compound, space group, functional, result
CrTiCl8, F-43m, DFT (PBE), cell volume V (40 atoms) 1770 Å³
Sr2Y2AgAuSe2Te4, Amm2, DFT (PBEsol), unit cell volume (24 atoms) 658.9 Å³; volume per atom 27.45 Å³
MgOsSi, P4/nmm, r2SCAN meta-GGA, conventional cell volume (Z = 2) 100.7 Å³
Hg3Zn3Se4Te2, Cm, r2SCAN+D3(BJ), unit cell volume (24 atoms) 659.3 Å³
La2YAlO6, P3m1, MACE-MPA-0 (machine-learned potential), conventional cell volume (10 atoms) 142.0 Å³; volume per atom 14.20 Å³
ZrAl2Si, I4/mmm, DFT-LDA, unit cell volume (Z = 2) 129.5 Å³
Mg4ZnS2Te2Se, Cm, DFT (PBEsol), volume of the conventional unit cell (20 atoms) 525.5 Å³
Cs3Tl(TeO3)2, Cm, HSE06 hybrid DFT, volume of the conventional unit cell 619.9 Å³; number of atoms in the cell 24
chalcopyrite CdSnAs2, -, DFT (PBEsol), conventional cell volume (Z = 4) 447.1 Å³
Ba2ZrSnO6, Fm-3m, DFT-LDA, cell volume V 554.6 Å³; number of atoms in the cell 40
Ta2Si3Ge, Amm2, AM05, unit cell volume 176.3 Å³; number of formula units Z 2
C24H12Br2O6, P-1, r2SCAN+rVV10, unit cell volume 487.1 Å³; number of atoms in the cell 44